DFT results

| Crystal | Case | Theory | Remark | Standard deviation over sites of the +3/+2 transition level above the valence band edge [eV] | Standard deviation over sites of the +2/+1 transition level above the valence band edge [eV] | Standard deviation over sites of the +1/0 transition level above the valence band edge [eV] | Standard deviation over sites of the 0/-1 transition level above the valence band edge [eV] | Standard deviation over sites of the +1/-1 transition level above the valence band edge [eV] |
|---|---|---|---|---|---|---|---|---|
| a-Y0.4O0.6 | Cu interstitial defect (Cu_i) | hybrid DFT (HSE06) | this method failed its lab check; a learned potential made the glass | 0.30 | 0.30 | 0.13 | 0.28 | 0.19 |